First-principles data

Ba2Fe2O6Sr (I4/mmm, tetragonal), at a temperature of 600 K by r²SCAN+U → cubic forces at classical thermal displacements percent of harmonic 24, four phonon percent of heat carrying phonons scattering 9, tunnelling percent of conductivity 16
MnAsO4·H2O (C2/c, monoclinic), at a temperature of 300 K by r²SCAN+U → lattice thermal conductivity (a) 6.8 W/(m K), lattice thermal conductivity (b) 7.3 W/(m K), lattice thermal conductivity (c) 5.5 W/(m K)
Hf3Ru4Al (R-3m) by DFT-r2SCAN → computed band gap 0.00 eV
Mg4ZnCdSe6 (C2/m) by MACE-MPA-0 (machine-learned potential) → lowest optical phonon at the zone centre (negative if imaginary) 43.04 cm⁻¹
Ge3Pd4ScSr2 (P-4m2, tetragonal) by DFT-r2SCAN → formation energy -0.78 eV/atom
La2MgO6Ru (R-3, rhombohedral) by r²SCAN shifted to the HSE06 gap → refractive index at long wavelengths 2.37, electronic permittivity 5.60, refractive index at 589 nm 4.34, birefringence at long wavelengths 0.023, birefringence at 589 nm 0.458, onset of direct absorption at 1 per μm 2.09 eV
thorium nitride fluoride (R-3m, rhombohedral), missing F atom (v_F) by r²SCAN with HSE06 band edges → zero phonon line (hole capture at charge 0) 2.01 eV
rhombohedral nickel carbide, -1% [11-20] uniaxial strain by DFT-r2SCAN (remark: without LO-TO splitting) → highest zone-center phonon 691 cm-1